{"compound": "triclinic AuInPd4", "space_group": "P-1", "method": "DFT-HSE06", "unit cell volume [Å³]": 96.49, "number of formula units Z": 1}
{"compound": "τ-boride B6Co21Hf2", "method": "DFT-PBE", "unit cell volume (116 atoms) [Å³]": 1172, "volume per atom [Å³]": 10.10}
{"compound": "orthorhombic BGeLa2Rh6", "space_group": "Pmmn", "method": "DFT-r2SCAN", "unit cell volume [Å³]": 343.6, "number of formula units Z": 2}
{"compound": "triclinic AlCu10Ga5In4S20", "space_group": "P1", "method": "DFT-r2SCAN", "unit cell volume (40 atoms) [Å³]": 783.2}
{"compound": "orthorhombic As4Cd2GeSn", "space_group": "Ama2", "method": "MACE-MPA-0 (machine-learned potential)", "unit cell volume [Å³]": 913.4, "number of atoms in the cell": 32}
{"compound": "Cs2NaGaF6", "space_group": "Fm-3m", "method": "DFT-PBE", "unit cell volume (Z = 4) [Å³]": 694.0}
{"compound": "rhombohedral Cr2Ga7Ge", "space_group": "R-3m", "method": "DFT-r2SCAN", "unit cell volume (hexagonal axes, Z = 3) [Å³]": 523.2}
{"compound": "MgGeIn2O5", "space_group": "P3m1", "method": "r²SCAN+rVV10", "unit cell volume (9 atoms) [Å³]": 112.6}